First-principles data

Task: estimate the r²SCAN with HSE06 band edges result for Si(001) with an Er$_3$Si$_5$ overlayer, with Mg segregation (remark: this method failed its lab check; 4f levels left out).
Answer: n-type Schottky barrier 0.15 eV and p-type Schottky barrier 0.97 eV